crystal & space group & functional & spin magnetisation [T] \\
\hline
MnNi12Si3 & P4/mmm & r²SCAN with spin–orbit coupling & 0.48 \\
Ca3Ni6Pd2Pt & R-3m & r²SCAN with spin–orbit coupling & 0.18 \\